formula & space group & theory & result \\
\hline
AcO$_{6}$Ra$_{2}$Sb & C2/m & HSE06 hybrid DFT & volume of the unit cell 343.4 Å³; number of formula units Z 2; volume per atom 17.17 Å³ \\
Ti3FeAl4 & P4/mmm & PET-OMat-S (machine-learned potential) & volume of the conventional unit cell 121.2 Å³; number of atoms in the cell 8 \\
AlBiScTe$_{3}$ & R$\bar{3}$m & r²SCAN+D4 & conventional cell volume (hexagonal axes) 1193 Å³; number of atoms in the cell 36 \\
CaMg$_{2}$ & Fd$\bar{3}$m & DFT (PBEsol) & unit-cell volume (24 atoms) 663.1 Å³ \\
LiNZn & F$\bar{4}$3m & BEEF-vdW & unit cell volume (Z = 4) 121.3 Å³; volume per atom 10.11 Å³ \\
Cd$_{3}$Te$_{4}$Zn & I$\bar{4}$2m & HSE06+D3 & volume of the conventional unit cell 509.6 Å³; number of formula units Z 2 \\
Co$_{3}$O$_{7}$P & R3m & PBE+U & unit-cell volume (hexagonal axes, 33 atoms) 375.2 Å³ \\
PbSnTe2 & P4/mmm & r²SCAN+rVV10 & unit-cell volume 132.0 Å³; number of atoms in the cell 4 \\
I$_{7}$W$_{3}$ & P2$_{1}$/c & r2SCAN meta-GGA & conventional cell volume 1610 Å³; number of formula units Z 4 \\
tetragonal BaO$_{3}$Ti & - & HSEsol & volume of the unit cell (5 atoms) 62.30 Å³; volume per atom 12.46 Å³ \\
Mg4RhCu & I422 & DFT (PBEsol) & unit cell volume (Z = 2) 213.9 Å³ \\
LaNaO$_{6}$Ti$_{2}$ & P4/mmm & r2SCAN meta-GGA & unit cell volume (Z = 1) 117.0 Å³; volume per atom 11.70 Å³ \\
MgNi$_{2}$Zr & Immm & mBEEF & cell volume V (8 atoms) 118.6 Å³ \\
chalcopyrite CdSiAs2 & I-42d & HSEsol & volume of the conventional unit cell 373.3 Å³; number of formula units Z 4 \\
InOSc$_{3}$ & Pm$\bar{3}$m & r2SCAN meta-GGA & unit cell volume (Z = 1) 87.72 Å³ \\
stannite Cu2ZnSiS4 & I-42m & PET-OMat-S (machine-learned potential) & volume of the unit cell (Z = 2) 293.3 Å³ \\